Calculated properties

* Er2MgSe4 [Fd-3m, #227], Er-site vacancy: r2SCAN+rVV10 with HSE06 band edges (remark: further charges may be stable; 4f levels left out) (3−/2−) thermodynamic transition level above the valence band edge 1.38 eV, (3−/2−) thermodynamic transition level below the conduction band edge 0.80 eV
* C6H8B2O4 [P-1, #2]: r2SCAN+rVV10 distance to the convex hull 170 meV atom⁻¹, cohesion energy 5.19 eV atom⁻¹, D_calc 1.60 g/cm³
* CaCu2SiS4 [I-42m]: r2SCAN meta-GGA distance to the convex hull 42 meV atom⁻¹, cohesion energy 4.30 eV atom⁻¹, D_calc 3.43 g/cm³
* NbFe3 [Fm-3m, #225]: r2SCAN meta-GGA magnetic moment per atom 1.5 μ_B/atom